- BaZn3In (I4mm): PBEsol cell volume V 230.1 Å³, number of atoms in the cell 10
- La2YP2 (No. 127): PET-OMAD-S (machine-learned potential) cell volume V (Z = 2) 245.8 Å³, volume per atom 24.58 Å³
- Cd2PbGeO6 (No. 146): PBEsol cell volume V (hexagonal axes, Z = 3) 361.8 Å³, volume per atom 12.06 Å³
- CaEu4Cl4F6 (No. 139): r2SCAN cell volume V 544.8 Å³, number of formula units Z 2
- K3Tb(PO4)2 (P21/m): r2SCAN cell volume V 388.9 Å³, number of formula units Z 2
- Fe3O3(OH)3·H2O (No. 1): r²SCAN+U+rVV10 cell volume V 238.5 Å³, number of formula units Z 2
- Li2ReIrB2 (No. 43): r2SCAN cell volume V 597.1 Å³, number of atoms in the cell 48
- SrV2(P2O7)2 (P-1): r²SCAN+U cell volume V 259.3 Å³, number of formula units Z 1
- MnP-type CoP: LAK cell volume V (8 atoms) 93.36 Å³
- CsAuZnSe2 (Cmme): r2SCAN cell volume V (Z = 4) 585.7 Å³, volume per atom 29.28 Å³
- Cu2ZnB2S5 (No. 20): r2SCAN cell volume V 602.8 Å³, number of atoms in the cell 40, volume per atom 15.07 Å³
- Nb8V (No. 139): r2SCAN cell volume V 317.3 Å³, number of atoms in the cell 18
- Cs6In2Pb3Sn4 (No. 1): r2SCAN cell volume V (15 atoms) 768.8 Å³, volume per atom 51.25 Å³
- SiB4O8 (No. 82): r2SCAN cell volume V (Z = 2) 349.7 Å³
- La8PdGa2 (No. 12): r2SCAN cell volume V (Z = 2) 674.7 Å³, volume per atom 30.67 Å³
- Sc2Y2AlN5 (R3m): PBEsol cell volume V (hexagonal axes, 30 atoms) 355.3 Å³
- CaAlBr6 (Fm-3m): LDA cell volume V (Z = 4) 1131 Å³
- U2Zr (P6/mmm): PBEsol cell volume V 59.12 Å³, number of formula units Z 1, volume per atom 19.71 Å³
- ZrTiSi2 (No. 47): LDA cell volume V 62.09 Å³, number of formula units Z 1
- LiBC2O6 (No. 122): HSE06 cell volume V 406.0 Å³, number of formula units Z 4
- Mg6GaPb2 (No. 189): r2SCAN cell volume V (Z = 1) 207.3 Å³
- Mg3Cu4In (No. 139): PET-OMat-S (machine-learned potential) cell volume V 251.8 Å³, number of atoms in the cell 16
- KNa2POS3 (No. 8): PBEsol cell volume V (Z = 2) 347.2 Å³
- Rb6Na2Au4BiSb3 (Cm): r2SCAN cell volume V (32 atoms) 1134 Å³
- HfTi2MoO8 (No. 65): CHGNet 0.3.0 (machine-learned potential) cell volume V 277.5 Å³, number of formula units Z 2
- PdPt6Cu (No. 225): r2SCAN cell volume V 473.3 Å³, number of formula units Z 4
- Ag2GaAlO4 (No. 164): HSE06 cell volume V (8 atoms) 92.24 Å³
- Ba2PuHfN4 (No. 99): r2SCAN cell volume V (8 atoms) 152.7 Å³
- δ′-NbN: r²SCAN-L cell volume V (Z = 2) 42.90 Å³
- B1 KCl: SevenNet-0 (machine-learned potential) cell volume V 258.6 Å³, number of atoms in the cell 8
- ordered In0.6Al0.4Sb (No. 119): HSE06 cell volume V (20 atoms) 653.3 Å³
- ordered Sn0.25Si0.25Ge0.5 (No. 160): PBEsol cell volume V (hexagonal axes, 12 atoms) 298.0 Å³, volume per atom 24.84 Å³